At the r2SCAN+rVV10 level, Cs5SbS4Br2 (space group Amm2) shows a unit-cell volume of 1004 Å³ and a number of atoms in the cell of 24.